1. AgPt3Zr8 in #123: r2SCAN meta-GGA elastic constant C11 223 GPa, elastic constant C12 93.4 GPa, elastic constant C13 109 GPa, elastic constant C33 154 GPa, elastic constant C44 71.0 GPa, elastic constant C66 49.2 GPa
2. cubic TeZn, tungsten interstitial (W_i): DD-RSH-CAM emission bandwidth at 300 K for electron capture by a center of charge +2 0.23 eV
3. AgBa4Ga3 in #25: r2SCAN meta-GGA net magnetization 0.07 μB per atom
4. Ba2In4IrNi in #38: r2SCAN meta-GGA D(E_F) with spin-orbit interaction 0.51 per eV per atom
5. SeTe in #139: r2SCAN+rVV10 (remark: metallic, and in good metals electrons carry most of the heat) ratio of bulk to shear moduli (K/G) 3.29, longitudinal acoustic velocity 3.74 km/s, transverse wave speed c_T 1.74 km/s, average speed of sound 1.96 km/s, θ_D 194 K, minimal lattice thermal conductivity (k_min) 0.44 W/mK
6. AgGaI4 in #82: MACE-MPA-0 (machine-learned potential) bulk modulus B_0 6 GPa
7. LaPd3Si in #99: r2SCAN meta-GGA (remark: metallic, and in good metals electrons carry most of the heat) electronic thermal conductivity from the Wiedemann–Franz law at 300 K 20 W/mK, ratio of bulk to shear moduli (K/G) 3.56, longitudinal acoustic velocity 4.41 km/s, transverse wave speed c_T 1.99 km/s, average speed of sound 2.25 km/s, θ_D 252 K, minimal lattice thermal conductivity (k_min) 0.66 W/mK
8. Au3Ba2BiIn4 in #115: r2SCAN meta-GGA absolute value of eQV_zz/h at the bismuth nucleus 437 MHz, max. NQR freq. (Bi) 72.8 MHz
9. Cu2S4TiZn in #121: r2SCAN meta-GGA c_v at 298 K 0.486 J/g·K
10. BiNd in #225: r2SCAN+rVV10 elastic constant C11 144 GPa, elastic constant C12 13.9 GPa, elastic constant C44 21.6 GPa
11. Ba3Ca4Sr in #31: r2SCAN meta-GGA μ_0M_s 0.001 T, spin polarisation at the Fermi level 45 %
12. MgMnO6Te in #149: r2SCAN+U ratio of bulk to shear moduli (K/G) 1.74, longitudinal acoustic velocity 6.80 km/s, transverse wave speed c_T 3.88 km/s, average speed of sound 4.31 km/s, θ_D 581 K, minimal lattice thermal conductivity (k_min) 1.7 W/mK